1. AuZn (space group P2/m): r2SCAN meta-GGA interband ε_2 at 3 eV 10, interband ε_2 at 5 eV 3.5